First-principles data

According to PBEsol, monoclinic CrAg₃F₇ (space group No. 8) (on the lattice of Ag3TiF7) has a net spin moment of 0.18 Bohr magnetons per atom. According to r2SCAN, monoclinic Nb₄Ta₂C₃S₃ (space group No. 15) has a tantalum 5d occupation number per atom of 3.8, a band center ε_5d − EF of occupied Ta states of -4.63 eV, a niobium 4d occupation number per atom of 4.1, a band center ε_4d − EF of occupied Nb states of -4.11 eV, a carbon 2p occupation number per atom of 3.2 and a band center ε_2p − EF of occupied C states of -5.19 eV. At the r2SCAN level, monoclinic ZrPa₂Li₃Se₆ (space group No. 12) shows a DOS at the Fermi level (SOC included) of 0.46 per eV per atom. According to r2SCAN, the (011̄5) rhombohedral Hf₂LuCaN₄ surface (space group No. 166) has a surface formation energy of 1.72 J/m2. According to r2SCAN, the (101̄0) trigonal ordered MgSe₀.₅S₀.₅ surface (space group No. 156) (terminated by MgSe over MgS and, on the other side, terminated by MgS over MgSe) has a γ_avg of 0.55 J/m2, a position of filled surface states above the valence band edge of 0.45 eV and an isotropic part of the mean tensile surface stress of -0.1 N/m. At the PBEsol level, monoclinic Zn₃NaKO₄ (space group No. 8) shows a CBM effective mass of 0.25 mₑ. According to r2SCAN, tetragonal Sn₂AuBaGe (space group No. 107) has an avg. Bader charge (Ba) of 1.30 e, an avg. Bader charge (Au) of -1.02 e, an avg. Bader charge (Sn) of 0.08 e and an avg. Bader charge (Ge) of -0.44 e. According to r2SCAN with HSE06 band edges, 3C-SiC(100) contacted by Mo₃Si (remark: this method failed its lab check) has a barrier height ΦBn of 0.43 eV and a barrier height ΦBp of 1.79 eV. According to PBEsol, half-Heusler PtTiGe (-0.75% uniaxial strain along [110]) has a minimum optical phonon frequency ω_min at the Γ point (imaginary modes negative) of 198.7 cm^-1, an average ε∞ of 19.14 and a mean long-wavelength refractive index of 4.375. At the r2SCAN level, InGa7Sn2 (space group Cmmm) shows an imaginary part of the interband dielectric function at 0.5 eV of 196, an imaginary part of the interband dielectric function at 0.75 eV of 128, an imaginary part of the interband dielectric function at 1 eV of 82, an imaginary part of the interband dielectric function at 1.25 eV of 55, an imaginary part of the interband dielectric function at 1.5 eV of 46 and an imaginary part of the interband dielectric function at 2 eV of 24. According to HSE06, a (110)-oriented film of Zn₂CuRu (about 8 Å thick, with Pd for the outermost Cu) has a calculated band gap Eg of 0.00 eV. At the phonons at Γ and the response to a field (r2SCAN) level, RbSnGe2As3 (space group Pnma) (temperature: 300, bands: hse06, carriers: holes, doping: 19) shows a static dielectric constant used in AMSET of 11.4 and a polar phonon effective energy ħω_eff of 13 meV. According to r2SCAN, tetragonal Mn₃Ta₂Zr (space group No. 123) has an unscreened Drude plasma energy of 4.67 eV, a minimum unscreened ħω_p over polarizations of 4.25 eV, a lowest-energy plasmon of 20.66 eV, a total solar absorptance of an opaque surface of 44 %, a daylight transmission at 10 nm thickness of 12 % and a bandwidth of hyperbolic dispersion of 0.00 eV. According to r2SCAN+rVV10 with HSE06 band edges, Imma Zn2SnO4(001) [spinel (100)] on C2/c Ba2ZnO3(010) has a valence band step from the substrate to the film of -0.668 eV and a conduction band step from the substrate to the film of -2.32 eV. At the r2SCAN+U level, fairfieldite (Ca₂Mn(PO₄)₂·2H₂O) shows a root-mean-square displacement of calcium atoms along a at 298 K of 0.085 Å, an rms displacement of Ca along the b axis at 298 K of 0.081 Å, a r.m.s. amplitude of thermal vibration of Ca along the c-axis at T = 298 K of 0.091 Å, a root-mean-square displacement of manganese atoms along a at 298 K of 0.088 Å, an rms displacement of Mn along the b axis at 298 K of 0.088 Å and a r.m.s. amplitude of thermal vibration of Mn along the c-axis at T = 298 K of 0.102 Å. According to HSE06 + SOC, negative charge carriers (e⁻) in orthorhombic ordered Ba₀.₅Ca₀.₅Ga₂O₄ (space group No. 44) has a thermoelectric power (TEP) at 600 K with doping of 1e+18 per cubic centimetre of -456 μV K⁻¹, a thermoelectric power (TEP) at 600 K with doping of 1e+19 per cubic centimetre of -262 μV K⁻¹ and a thermoelectric power (TEP) at 600 K with doping of 1e+20 per cubic centimetre of -99 μV K⁻¹.